Computed values

At the r²SCAN level, TiV4Ir5 in Pmma shows a formation energy relative to the convex hull of 50 meV/atom, a cohesive energy per atom of 6.53 eV per atom, a N(EF) of 0.52 per eV per atom, a Sommerfeld constant without mass enhancement of 12.3 mJ/(mol K²), a D_calc of 14.46 g cm⁻³ and a formation energy with SOC of -0.629 eV per atom.